DFT results

formula	space group	case	method	defect's classical barrier to capture [eV]	peak energy of the acceptor's emission [eV]
C2F4	P21/c	substitutional B impurity at the C site (BC)	r²SCAN+rVV10, against HSE06's band edges	5.20	3.73